PBEsol predicts that ZrFePd4 (F-43m, #216) (remark: another spin order may be lower) has a total magnetic moment per formula unit of 3.16 μB. PBE gives LaYCr2O6 (R3, #146) a total moment μ_tot of 0.00 μB per formula unit. PBE+U predicts that Ag2CoSi2O6 (Fdd2) (remark: another spin order may be lower) has a net moment of 3.00 μB/formula unit. HSE06 gives CsRbSrSnO4 (I-4, #82) a total spin moment of 0.00 μB/formula unit. PBE gives Rb2PdAs2 (Cmcm) a net magnetic moment of 0.00 μB/formula unit. r2SCAN predicts that CaNiSi2 (Cmcm, #63) has a magnetic moment of 0.00 μB/formula unit. LDA predicts that NbRe3S6Se2 (P3m1, #156) (remark: doubtful) has a total magnetic moment per formula unit of 0.00 Bohr magnetons. r²SCAN+rVV10 predicts that delta′-SrSiO3 (P21/c) has a magnetic moment of 0.00 μB per formula unit. r²SCAN+rVV10 predicts that Y(OH)S (P2_1/m, #11) has a magnetic moment of 0.00 μB/formula unit. PBEsol gives KLiCo2O4 (R-3m, #166) a magnetic moment of 0.00 μB/formula unit. r2SCAN gives FeNi4Cd3 (P4/mmm, #123) (remark: another spin order may be lower) a net moment of 4.26 μB/formula unit. r²SCAN+rVV10 predicts that CdSb-type ZnSb has a total magnetic moment of 0.00 μB/formula unit. OFR2 predicts that Fe3Co5 (Cmmm, #65) has a magnetic moment of 17.05 μB per formula unit. r2SCAN gives Li3CrO4 (Pmn21) a magnetic moment of 1.00 μB/formula unit. r²SCAN+rVV10 gives KHf6N8 (P-3m1, #164) a net moment per formula unit of 0.00 μB. r2SCAN gives K2NiF4-type Sr2FeO4 (remark: the magnetic order is undecided) a total magnetic moment of 3.83 μB/formula unit.